DFT results

crystal & symmetry & functional & cell volume V (Z = 2) [Å³] & volume per atom [Å³] \\
\hline
Th$_2$Pt$_2$Cd & P4/mbm & r2SCAN meta-GGA & 239.9 & 23.99 \\